We ran r2SCAN+U on KPuSn₂F₈ (P1̄) and found that its total spin moment is 5.00 μB/formula unit.

When PtGe (Cmc2₁) is calculated with DFT-r2SCAN, the total spin moment is 0.00 μB/formula unit.

When LaTh₂ (Immm) is calculated with DFT-r2SCAN, the total spin moment is 0.00 μB/formula unit.

When LiPt2 (Fm-3m) is calculated with DFT-r2SCAN, the total spin moment is 0.00 μB/formula unit.

We ran r2SCAN+U on Na₂Ni₂Mo₃O₁₂ (P1̄) and found that its total spin moment is 0.00 μB/formula unit.

We ran DFT-r2SCAN on CdSc₂O₄ (Fd3̄m) and found that its total spin moment is 0.00 μB/formula unit.

When Sr3Co2O6 (I4/mmm) is calculated with DFT-r2SCAN (remark: another spin order may be lower), the total spin moment is 6.40 μB/formula unit.

When Ta2OsSi (P42/n) is calculated with DFT-PBEsol, the total spin moment is 0.00 μB/formula unit.